Simulation summary

[r2SCAN] Al7Au2Ca3 (R-3m, No. 166): ρλ product along the least favorable axis = 30.3 ×10⁻¹⁶ Ω m²
[r2SCAN] ZrTi2Ni4P4 (Pm): ρλ product along the least favorable axis = 128 ×10⁻¹⁶ Ω m²
[r2SCAN] BCrW (Pmma, No. 51): ρλ product along the least favorable axis = 29.2 ×10⁻¹⁶ Ω m², transport spin polarization Pt = 6 %
[r2SCAN] Ba3Au4 (Immm): ρλ product along the least favorable axis = 26.1 ×10⁻¹⁶ Ω m²
[r2SCAN] C2HfIn2Zr3 (P3m1, No. 156): ρλ product along the least favorable axis = 88.7 ×10⁻¹⁶ Ω m²
[r2SCAN] CrSi4W (P4/mmm, No. 123): ρλ product along the least favorable axis = 86.3 ×10⁻¹⁶ Ω m²
[r2SCAN] Ga2Mg2Pd3 (C2/m, No. 12): ρλ product along the least favorable axis = 13.7 ×10⁻¹⁶ Ω m²
[r2SCAN] Mg4NSb2 (I4/mmm, No. 139): ρλ product along the least favorable axis = 29.9 ×10⁻¹⁶ Ω m²
[r2SCAN] As4VW (Cm, No. 8): ρλ product along the least favorable axis = 51.0 ×10⁻¹⁶ Ω m², transport spin polarization Pt = 5 %
[r2SCAN] CaRhPd2B (P4/mmm): ρλ product along the least favorable axis = 49.8 ×10⁻¹⁶ Ω m²
[r2SCAN] AsNiSr (P-6m2, No. 187): ρλ product along the least favorable axis = 67.6 ×10⁻¹⁶ Ω m²
[r2SCAN] ThB4 (thorium tetraboride) (P4/mbm, No. 127): ρλ product along the least favorable axis = 19.9 ×10⁻¹⁶ Ω m²
[r2SCAN+rVV10] La2ScTe6Y3 (C2/m, No. 12): ρλ product along the least favorable axis = 18.0 ×10⁻¹⁶ Ω m²
[r2SCAN] Ga3LaSc (Cmcm, No. 63): ρλ product along the least favorable axis = 65.0 ×10⁻¹⁶ Ω m²
[r2SCAN] Nb13Ta3 (Amm2, No. 38): ρλ product along the least favorable axis = 4.76 ×10⁻¹⁶ Ω m²
[r2SCAN] CrMn2Ru (P4/mmm, No. 123): ρλ product along the least favorable axis = 19.1 ×10⁻¹⁶ Ω m², transport spin polarization Pt = 67 %
[r2SCAN] MoPt6Rh5 (Immm, No. 71): ρλ product along the least favorable axis = 9.89 ×10⁻¹⁶ Ω m²
[r2SCAN] CaZn4 (Cmcm, No. 63): ρλ product along the least favorable axis = 13.5 ×10⁻¹⁶ Ω m²
[r2SCAN] Al2Pt3Y (P63/mmc, No. 194): ρλ product along the least favorable axis = 19.3 ×10⁻¹⁶ Ω m²
[r2SCAN] CuGa3Ge2Mg3 (P-62m, No. 189): ρλ product along the least favorable axis = 17.8 ×10⁻¹⁶ Ω m²
[r2SCAN] Mg3Sc4 (I4/mmm, No. 139): ρλ product along the least favorable axis = 432 ×10⁻¹⁶ Ω m²
[r2SCAN] Ge3WY (P63/mmc, No. 194): ρλ product along the least favorable axis = 50.9 ×10⁻¹⁶ Ω m²
[r2SCAN] Ca3GeIn3Pd2 (P-62m, No. 189): ρλ product along the least favorable axis = 25.4 ×10⁻¹⁶ Ω m²
[r2SCAN] AgBa2Ir3Sn4 (P-4m2, No. 115): ρλ product along the least favorable axis = 52.9 ×10⁻¹⁶ Ω m²
[r2SCAN] Al2Ni3 (P63/mmc, No. 194): ρλ product along the least favorable axis = 37.4 ×10⁻¹⁶ Ω m²
[r2SCAN] LaCu4Si3 (P4/mmm): ρλ product along the least favorable axis = 14.5 ×10⁻¹⁶ Ω m²
[r2SCAN] CuIn8Sc2 (P4/mmm, No. 123): ρλ product along the least favorable axis = 22.3 ×10⁻¹⁶ Ω m²
[r2SCAN+rVV10] La6NiTe2 (P-62m, No. 189): ρλ product along the least favorable axis = 38.2 ×10⁻¹⁶ Ω m², transport spin polarization Pt = 9 %
[r2SCAN] BaCa4Zn5 (P4/mmm, No. 123): ρλ product along the least favorable axis = 26.9 ×10⁻¹⁶ Ω m²
[r2SCAN] LaPtSiZn2 (Imm2, No. 44): ρλ product along the least favorable axis = 15.9 ×10⁻¹⁶ Ω m²
[r2SCAN] GeRhSiY2 (C2/m, No. 12): ρλ product along the least favorable axis = 32.5 ×10⁻¹⁶ Ω m²
[r2SCAN+rVV10] As2Ba6ClI3 (C2/m, No. 12): ρλ product along the least favorable axis = 35.9 ×10⁻¹⁶ Ω m²